First-principles data

[HSE06] chalcopyrite InAgS2 in I-42d, tetragonal, nitrogen substitutional on sulfur: zero phonon line (electron capture at charge 0) = 0.85 eV, relaxation energy (electron capture at charge 0) = 0.29 eV, mean phonon energy (electron capture at charge 0) = 31 meV, lower bound on the Huang Rhys factor (electron capture at charge 0) = 9.4, classical barrier to nonradiative capture (electron capture at charge 0) = 0.28 eV, emission peak if radiative (electron capture at charge 0) = 0.57 eV
[r2SCAN with HSE06 band edges] Li4Ca2MgSi2N6 in C2/m, Na on Ca's site (remark: further charges may be stable): zero phonon line (electron capture at charge 0) = 3.73 eV, relaxation energy (electron capture at charge 0) = 0.84 eV, mean phonon energy (electron capture at charge 0) = 70 meV, lower bound on the Huang Rhys factor (electron capture at charge 0) = 12.0, classical barrier to nonradiative capture (electron capture at charge 0) = 2.47 eV, emission peak if radiative (electron capture at charge 0) = 2.89 eV
[r2SCAN with HSE06 band edges] orthorhombic SrTeO4 in Pbcn, orthorhombic, strontium self-interstitial (remark: further charges may be stable): zero phonon line (hole capture at charge 0) = 3.02 eV, relaxation energy (hole capture at charge 0) = 1.17 eV, mean phonon energy (hole capture at charge 0) = 55 meV, lower bound on the Huang Rhys factor (hole capture at charge 0) = 21.4, classical barrier to nonradiative capture (hole capture at charge 0) = 0.74 eV, emission peak if radiative (hole capture at charge 0) = 1.86 eV
[r2SCAN with HSE06 band edges] alpha-W2HfO8, nitrogen substitutional on oxygen, site 12b at 0.04 0.81 0.82: zero phonon line (electron capture at charge 0) = 3.31 eV, mean phonon energy (electron capture at charge 0) = 69 meV, emission peak if radiative (electron capture at charge 0) = 2.34 eV
[r2SCAN with HSE06 band edges] β-Zn2P2O7 in C2/m, Li on Zn's site (remark: further charges may be stable): zero phonon line (electron capture at charge 0) = 4.69 eV, relaxation energy (electron capture at charge 0) = 1.68 eV, mean phonon energy (electron capture at charge 0) = 81 meV, classical barrier to nonradiative capture (electron capture at charge 0) = 1.35 eV, emission peak if radiative (electron capture at charge 0) = 3.01 eV, emission width at 300 K (electron capture at charge 0) = 0.91 eV
[DD-RSH-CAM] h-BN in P6_3/mmc, hexagonal, barium substitutional on boron (remark: further charges may be stable): zero phonon line (electron capture at charge 0) = 3.75 eV, mean phonon energy (electron capture at charge 0) = 120 meV, emission peak if radiative (electron capture at charge 0) = 2.81 eV, emission width at 300 K (electron capture at charge 0) = 0.80 eV
[r2SCAN+rVV10 with HSE06 band edges] Te2SO7 in Pmn21, Te vacancy (remark: further charges may be stable; The perfect crystal gains by a distortion that a defect or a carrier set off in another calculation, so it is probably unstable at 0 K, and these numbers are for the undistorted form): zero phonon line (electron capture at charge -3) = 2.68 eV, relaxation energy (electron capture at charge -3) = 1.48 eV, mean phonon energy (electron capture at charge -3) = 57 meV, classical barrier to nonradiative capture (electron capture at charge -3) = 0.24 eV, emission peak if radiative (electron capture at charge -3) = 1.20 eV, emission width at 300 K (electron capture at charge -3) = 0.76 eV
[r2SCAN with HSE06 band edges] monoclinic Ag5LaBa2S6 in C2/m, monoclinic, missing lanthanum atom (remark: further charges may be stable): zero phonon line (electron capture at charge +1) = 1.39 eV, relaxation energy (electron capture at charge +1) = 1.13 eV, mean phonon energy (electron capture at charge +1) = 19 meV, lower bound on the Huang Rhys factor (electron capture at charge +1) = 58.7, classical barrier to nonradiative capture (electron capture at charge +1) = 0.02 eV